Computed values

With PBEsol+DMFT, we obtain for BaRuGeO$_6$ (P312, #149) a largest local d moment surviving at long times in the paramagnet of 1.493 Bohr magnetons and a largest instantaneous d-shell magnetic moment of 2.133 Bohr magnetons.

Calculations on NaRuF6 (R-3) ((0001) in-plane biaxial strain of -0.5%) with PBEsol+DMFT yield a largest local d moment surviving at long times in the paramagnet of 2.603 Bohr magnetons and a largest instantaneous d-shell magnetic moment of 2.837 Bohr magnetons.